Computed values

crystal & space group & method & range-separation parameter of the model dielectric function [Å⁻¹] \\
\hline
tetragonal lead titanate & P4mm, #99 & a fit to the RPA's screening (on r2SCAN's bands) & 1.37 \\
cadmium bromide (Cd$_2$Br$_3$) & P-3m1, #164 & a fit to the RPA's screening (on r2SCAN's bands) & 1.20 \\